DFT results

## TlAsTe2 (R-3m)
r2SCAN+rVV10 results
static dielectric constant: 438.0

## MgGeTe₂ (No. 166)
r2SCAN+rVV10 results
static dielectric constant: 183.2

## RbInW₂O₈ (No. 164)
HSE06 hybrid DFT results
static dielectric constant: 6.3

## NaGe₂N₃ (No. 36)
r2SCAN meta-GGA results
static dielectric constant: 9.1

## CoScO3 (R3c)
r2SCAN meta-GGA results
static dielectric constant: 15.4

## PbSb₂O₆ (No. 162)
r2SCAN meta-GGA results
static dielectric constant: 16.1

## WMoSe2Te2 (P-6m2), -2.25% biaxial strain in the (0001) plane
r2SCAN+D3(BJ) results
remark: doubtful
static dielectric constant: 15.2

## Al2PAs (R3m), +1% uniaxial strain along [0001]
DFT (PBEsol) results
static dielectric constant: 11.1

## BeIn₂Se₄ (No. 121)
r2SCAN meta-GGA results
static dielectric constant: 10.2

## Ba4F4BrClI2 (I4mm)
r2SCAN meta-GGA results
static dielectric constant: 8.5

## α-Li₂O, +1.2% (001) biaxial strain
DFT (PBE) results
static dielectric constant: 8.0
observed: unstrained Li2O (Fm-3m): static permittivity 8.8 (polycrystal, 298 K)

## BeSO₄ (No. 218)
r2SCAN+rVV10 results
static dielectric constant: 3.5

## Zn2ScInAl2O8 (C2/m)
DFT (PBEsol) results
static dielectric constant: 12.2

## CaMgAsH (P3m1)
r2SCAN meta-GGA results
static dielectric constant: 16.6

## Ra₂CaCl₆ (No. 71)
r2SCAN+rVV10 results
static dielectric constant: 10.3

## ordered GaSe₀.₅S₀.₅ (No. 186), +1.5% (0001) biaxial strain
PBE+D3(BJ) results
remark: doubtful
static dielectric constant: 9.8

## Na₃TlF₆ (No. 146)
r2SCAN meta-GGA results
static dielectric constant: 5.2

## KAuSeO6 (P312), at 4 GPa
DFT (PBE) results
static dielectric constant: 8.1

## TiSiC₂ (No. 156), +2% (0001) biaxial strain, out-of-plane dimension fixed
DFT (PBEsol) results
static dielectric constant: 19.8

## CaPb2TeO6 (R-3)
r2SCAN meta-GGA results
static dielectric constant: 46.0

## Cs₂GeCl₆ (No. 225), -2.25% (001) biaxial strain
DFT (PBEsol) results
static dielectric constant: 5.7

## CuAu-ordered Ga₀.₅In₀.₅P (No. 115), +2.4% (001) biaxial strain, out-of-plane dimension fixed
DFT (PBEsol) results
remark: doubtful
static dielectric constant: 15.4

## MgIn2Te4 (I-42m)
r2SCAN+rVV10 results
static dielectric constant: 10.6

## LaZnGaO4 (I-4)
r2SCAN meta-GGA results
static dielectric constant: 16.8